DFT results

At the r2SCAN meta-GGA level, WGeO4 (Pnna, no. 52) shows a unit cell volume of 315.8 Å³ and a number of formula units Z of 4.

At the MACE-MPA-0 (machine-learned potential) level, Ta2WMo8 (C2/m, no. 12) shows a unit-cell volume (22 atoms) of 356.2 Å³.

According to DFT-LDA, SnSi3 (P-3m1, no. 164) has a cell volume (8 atoms) of 180.5 Å³.

At the PET-OMat-S (machine-learned potential) level, RuTiSn (P63/mmc) shows a volume of the unit cell of 101.6 Å³ and a number of atoms in the cell of 6.

At the DFT (PBEsol) level, Pd6AgAl2 (Fmmm, no. 69) shows a volume of the unit cell (36 atoms) of 522.4 Å³ and a volume per atom of 14.51 Å³.

At the r2SCAN meta-GGA level, PoGa2S4 (I4/m, no. 87) shows a conventional cell volume (14 atoms) of 348.3 Å³.

According to MS-B86bl, Al2PSb (R3m, no. 160) has a unit cell volume (hexagonal axes) of 302.2 Å³ and a number of atoms in the cell of 12.

At the r2SCAN meta-GGA level, Cd2Sn2S3Te (Pmmm, no. 47) shows a unit-cell volume of 194.2 Å³ and a number of formula units Z of 1.

According to r2SCAN meta-GGA, Cu3RhAl4 (Im-3m, no. 229) has a unit cell volume of 207.9 Å³, a number of formula units Z of 2 and a volume per atom of 12.99 Å³.

According to PET-OMat-S (machine-learned potential), Zn2VO4 (C2/m) has a volume of the conventional unit cell of 166.8 Å³, a number of atoms in the cell of 14 and a volume per atom of 11.91 Å³.

According to PET-MAD-S 1.6+D3(BJ) (machine-learned potential), Sb6S4Te5 (Cm, no. 8) has a volume of the unit cell (Z = 2) of 883.1 Å³.

At the rev-vdW-DF2 level, PbCdSe2 (R3m, no. 160) shows a conventional cell volume (hexagonal axes) of 826.9 Å³, a number of atoms in the cell of 24 and a volume per atom of 34.45 Å³.

According to r2SCAN meta-GGA, ZrZnGa22As24 (Imm2, no. 44) has a volume of the conventional unit cell of 2207 Å³ and a number of formula units Z of 2.

According to PET-OMAD-S (machine-learned potential), InAl7N2Sb6 (Pmm2, no. 25) has a conventional cell volume of 363.6 Å³, a number of formula units Z of 1 and a volume per atom of 22.73 Å³.

At the BEEF-vdW level, zircon terbium orthovanadate shows a volume of the unit cell (Z = 4) of 334.6 Å³.

At the r2SCAN meta-GGA level, BeAu2GeO4 (I-4, no. 82) shows a conventional cell volume of 192.1 Å³, a number of formula units Z of 2 and a volume per atom of 12.00 Å³.